Calculated properties

Pt-Ag-Au compound PtAgAu$_{3}$ [C2/c]
functional: r²SCAN
average Bader volume per Pt atom: 17.7 Å^3
average Bader volume per Ag atom: 14.7 Å^3
average Bader volume per Au atom: 17.4 Å^3

cesium lead iodide (Cs$_{2}$PbI$_{4}$) [C2/m]
functional: r²SCAN+rVV10
average Bader volume per Cs atom: 40.5 Å^3
average Bader volume per Pb atom: 27.0 Å^3
average Bader volume per I atom: 53.9 Å^3